crystal; symmetry; functional; cell volume (14 atoms) [Å³]
Sr₂SiTe₂S₂; P2₁/m, no. 11; r²SCAN+rVV10; 395.6